Simulation summary

r2SCAN run on Ta2NiGe (P21/m) finished: ε_2^inter(3 eV) = 14, ε_2^inter(5 eV) = 12
r2SCAN run on Zr5NbZn4 (P4/mmm) finished: ε_2^inter(0.5 eV) = 56, ε_2^inter(0.75 eV) = 42, ε_2^inter(1 eV) = 37, ε_2^inter(1.25 eV) = 26, ε_2^inter(1.5 eV) = 21, ε_2^inter(2 eV) = 22
r2SCAN run on LaNiCuSn2 (No. 129) finished: ε_2^inter(3 eV) = 13, ε_2^inter(5 eV) = 8.3
r2SCAN run on LaCoSn3 (No. 107) finished: ε_2^inter(0.5 eV) = 53, ε_2^inter(0.75 eV) = 28, ε_2^inter(1 eV) = 37, ε_2^inter(1.25 eV) = 38, ε_2^inter(1.5 eV) = 29, ε_2^inter(2 eV) = 23